r2SCAN run on TbHgPb [P-62m] finished: volume of the unit cell = 241.8 Å³, number of formula units Z = 3, volume per atom = 26.87 Å³
r2SCAN+D3(BJ)-ATM run on Cd5S2SeTe2 [R3m] finished: unit cell volume (hexagonal axes) = 882.4 Å³, number of atoms in the cell = 30, volume per atom = 29.41 Å³
vdW-DF-cx run on CS2 [P42/mnm] finished: volume of the conventional unit cell = 164.5 Å³, number of formula units Z = 2
r2SCAN+D3(BJ) run on HgBr2 [P42/nmc] finished: conventional cell volume (6 atoms) = 198.3 Å³
revPBE+D3(BJ) run on MgAgInSn [F-43m] finished: volume of the unit cell (16 atoms) = 350.0 Å³
r2SCAN run on Zn2SSe [Pmn21] finished: unit cell volume = 168.9 Å³, number of formula units Z = 2, volume per atom = 21.12 Å³
r2SCAN run on PbBiO(AsO4) [C2/m] finished: unit cell volume (32 atoms) = 481.6 Å³
GFN1-xTB (tight binding) run on Ti4VC2N3 [R3m] finished: unit cell volume (hexagonal axes, 30 atoms) = 270.7 Å³
r2SCAN run on lithium hexafluoroarsenate [R-3] finished: volume of the conventional unit cell (hexagonal axes, Z = 3) = 277.9 Å³, volume per atom = 11.58 Å³
N12 run on ZrTiVSi6 [Cm] finished: unit-cell volume (18 atoms) = 255.3 Å³, volume per atom = 14.18 Å³
PET-OMat-S (machine-learned potential) run on CdGaAsSe [R3m] finished: cell volume (hexagonal axes, 12 atoms) = 319.5 Å³
PBEsol run on HfWC [P3m1] finished: conventional cell volume = 41.45 Å³, number of formula units Z = 1
r2SCAN run on CsCl-type HoRh finished: unit cell volume = 38.84 Å³, number of formula units Z = 1
SCAN run on manganese disilicide [Fm-3m] finished: unit cell volume (12 atoms) = 169.0 Å³
r2SCAN-L run on Te [P3121] finished: unit-cell volume (3 atoms) = 109.9 Å³
r2SCAN run on NbNi9Sb2 [P4/mmm] finished: unit cell volume = 149.4 Å³, number of formula units Z = 1